Computed values

crystal & space group & system & theory & remark & result \\
\hline
C17H15N3O4S & P-1 & Cl on O's site, site 2i at 0.48 0.56 0.74 & r2SCAN+rVV10 with HSE06 band edges & - & no. of unpaired electrons for defect charge +1 0.00; no. of unpaired electrons for defect charge 0 1; no. of unpaired electrons for defect charge -1 0.00 \\
monoclinic AuSbO3 & C2/m & point defect Cl(O), 4i site at (0.45, 0, 0.68) & r2SCAN with HSE06 band edges & further charges may be stable; The perfect crystal gains by a distortion that a defect or a carrier set off in another calculation, so it is probably unstable at 0 K, and these numbers are for the undistorted form & no. of unpaired electrons for defect charge 0 1 \\
tetragonal LiCa2C3H & P4/mbm & point defect Va(C), Wyckoff 2d, x = 0, y = 0.5, z = 0 & r2SCAN with HSE06 band edges & - & no. of unpaired electrons for defect charge +2 0.00; no. of unpaired electrons for defect charge +1 1; no. of unpaired electrons for defect charge 0 2; no. of unpaired electrons for defect charge -1 1; no. of unpaired electrons for defect charge -2 0.00 \\
orthorhombic Y2TiO5 & - & point defect Y(i) & r2SCAN with HSE06 band edges & further charges may be stable & no. of unpaired electrons for defect charge +3 0.00; no. of unpaired electrons for defect charge +2 1 \\
tetragonal Na2HgO2 & I4/mmm & point defect Li(Hg) & r2SCAN with HSE06 band edges & further charges may be stable & no. of unpaired electrons for defect charge 0 1; no. of unpaired electrons for defect charge -1 0.00 \\
tetragonal Be2SnSiAs4 & I-4 & point defect P(Si) & r2SCAN with HSE06 band edges & further charges may be stable & no. of unpaired electrons for defect charge +1 0.00; no. of unpaired electrons for defect charge 0 1 \\
BeO & P42/mnm & N on O's site & r2SCAN with HSE06 band edges & - & no. of unpaired electrons for defect charge +1 2; no. of unpaired electrons for defect charge 0 1; no. of unpaired electrons for defect charge -1 0.00 \\
Zn4TeSe3 & P-43m & interstitial Te & r2SCAN+rVV10 with HSE06 band edges & - & no. of unpaired electrons for defect charge +2 0.00; no. of unpaired electrons for defect charge +1 1; no. of unpaired electrons for defect charge 0 0.00 \\
monoclinic Na2Ga2GeO6 & C2/m & point defect F(O), 8j, frac. coords. 0.22 0.16 0.69 & r2SCAN with HSE06 band edges & further charges may be stable & no. of unpaired electrons for defect charge +1 0.00; no. of unpaired electrons for defect charge 0 1 \\
tetragonal BaTiO3 & - & point defect La(Ti) & r2SCAN with HSE06 band edges & further charges may be stable; By its imaginary polar vibration the perfect crystal would distort at 0 K, and these numbers are for the undistorted form & no. of unpaired electrons for defect charge 0 1; no. of unpaired electrons for defect charge -1 0.00 \\
orthorhombic CdZnO2 & Pna2_1 & point defect Fe(Zn) & r2SCAN with HSE06 band edges & further charges may be stable; Its formation energy is below zero at every Fermi level, so either the crystal takes up this defect in bulk, or a competing phase that would limit it isn't listed & no. of unpaired electrons for defect charge +1 5 \\
cubic Pb2SmAl3O8 & Pn-3m & vanadium-for-Al substitution & r2SCAN with HSE06 band edges & further charges may be stable; The perfect crystal gains by a distortion that a defect or a carrier set off in another calculation, so it is probably unstable at 0 K, and these numbers are for the undistorted form & no. of unpaired electrons for defect charge +2 0.00; no. of unpaired electrons for defect charge +1 1; no. of unpaired electrons for defect charge 0 2 \\
tetragonal Ba4TiSb4 & P4_2/nmc & point defect C(Sb) & r2SCAN+rVV10 with HSE06 band edges & - & no. of unpaired electrons for defect charge +1 0.00; no. of unpaired electrons for defect charge 0 1; no. of unpaired electrons for defect charge -1 0.00 \\
normal spinel MgIn2S4 & - & point defect In(i) & r2SCAN with HSE06 band edges & further charges may be stable & no. of unpaired electrons for defect charge +3 0.00; no. of unpaired electrons for defect charge +2 1; no. of unpaired electrons for defect charge +1 0.00 \\
orthorhombic Rb2CuTaSe4 & Fddd & point defect Co(Ta) & r2SCAN+rVV10 with HSE06 band edges & further charges may be stable & no. of unpaired electrons for defect charge +1 1; no. of unpaired electrons for defect charge 0 0.00; no. of unpaired electrons for defect charge -1 5; no. of unpaired electrons for defect charge -2 4 \\
tetragonal Cu2InAlSe4 & I-42m & point defect Co(Cu) & r2SCAN with HSE06 band edges & further charges may be stable & no. of unpaired electrons for defect charge +1 3; no. of unpaired electrons for defect charge 0 2 \\
thortveitite (Sc2Si2O7) & C2/m & P on Si's site & r2SCAN with HSE06 band edges & - & no. of unpaired electrons for defect charge +1 0.00; no. of unpaired electrons for defect charge 0 1; no. of unpaired electrons for defect charge -1 0.00 \\
monoclinic ErMoO4F & P2_1/c & point defect F(O), 4e site (0.31, 0.22, 0.29) & r2SCAN with HSE06 band edges & further charges may be stable & no. of unpaired electrons for defect charge +1 0.00; no. of unpaired electrons for defect charge 0 1 \\
trigonal Ca3SeS2 & P-3m1 & point defect Va(Se) & r2SCAN with HSE06 band edges & further charges may be stable & no. of unpaired electrons for defect charge +2 0.00; no. of unpaired electrons for defect charge +1 1; no. of unpaired electrons for defect charge 0 0.00 \\
Si2Se & Cmcm & P on Se's site & r2SCAN+rVV10 with HSE06 band edges & - & no. of unpaired electrons for defect charge 0 1; no. of unpaired electrons for defect charge -1 0.00 \\
orthorhombic Ca5Al2P6 & Pbam & point defect Va(P), Wyckoff site 4h, x = 0.01, y = 0.41, z = 0.5 & r2SCAN with HSE06 band edges & further charges may be stable & no. of unpaired electrons for defect charge +1 0.00; no. of unpaired electrons for defect charge 0 1; no. of unpaired electrons for defect charge -1 0.00 \\
palmierite-type Sr3(PO4)2 & - & point defect Li(Sr), direct coordinates 0 0 0.21, Wyckoff symbol 6c & r2SCAN with HSE06 band edges & further charges may be stable & no. of unpaired electrons for defect charge 0 1; no. of unpaired electrons for defect charge -1 0.00 \\
paralaurionite (Pb(OH)Cl) & - & point defect Va(H) & r2SCAN+rVV10 with HSE06 band edges & further charges may be stable & no. of unpaired electrons for defect charge 0 1; no. of unpaired electrons for defect charge -1 0.00 \\
monoclinic TiSn9O20 & C2/m & point defect Va(Sn), 4i site at (0.4, 0, 0.9) & r2SCAN with HSE06 band edges & - & no. of unpaired electrons for defect charge +2 0.00; no. of unpaired electrons for defect charge +1 1; no. of unpaired electrons for defect charge 0 0.00; no. of unpaired electrons for defect charge -1 1; no. of unpaired electrons for defect charge -3 1; no. of unpaired electrons for defect charge -4 0.00 \\
rhombohedral Mg4HgS5 & R3m & point defect Co(Mg), at (0, 0, 0), Wyckoff 3a & r2SCAN with HSE06 band edges & - & no. of unpaired electrons for defect charge +1 4; no. of unpaired electrons for defect charge 0 3 \\
Ca2LaNbO6 & R3 & Mg on La's site & r2SCAN with HSE06 band edges & further charges may be stable & no. of unpaired electrons for defect charge 0 1; no. of unpaired electrons for defect charge -1 0.00 \\
beta-Mg2P2O7 & - & point defect N(O), direct coordinates 0 0 0.5, Wyckoff symbol 2c & r2SCAN with HSE06 band edges & further charges may be stable & no. of unpaired electrons for defect charge 0 1; no. of unpaired electrons for defect charge -1 0.00 \\
triclinic BaV8O21 & P-1 & point defect K(Ba) & r2SCAN with HSE06 band edges & - & no. of unpaired electrons for defect charge +1 0.00; no. of unpaired electrons for defect charge 0 1; no. of unpaired electrons for defect charge -1 0.00 \\
Li2In2SiSe6 & Cc & Sn on In's site, site 4a at 0.02 0.4 0.31 & r2SCAN+rVV10 with HSE06 band edges & - & no. of unpaired electrons for defect charge +1 0.00; no. of unpaired electrons for defect charge 0 1; no. of unpaired electrons for defect charge -1 0.00 \\
bulk Janus 3R-MoSeS & - & point defect Cr(Mo) & r2SCAN+rVV10 with HSE06 band edges & - & no. of unpaired electrons for defect charge 0 0.00; no. of unpaired electrons for defect charge -1 1; no. of unpaired electrons for defect charge -2 2 \\
zinc-blende ZnSe & F-43m & Cu on Zn's site & r2SCAN with HSE06 band edges & further charges may be stable & no. of unpaired electrons for defect charge 0 1; no. of unpaired electrons for defect charge -1 0.00 \\
monoclinic Sr2Si2Se5 & P2_1/c & point defect Va(Se), 4e site (0.09, 0.08, 0.94) & r2SCAN+rVV10 with HSE06 band edges & further charges may be stable & no. of unpaired electrons for defect charge +2 0.00; no. of unpaired electrons for defect charge 0 0.00; no. of unpaired electrons for defect charge -1 1; no. of unpaired electrons for defect charge -2 0.00 \\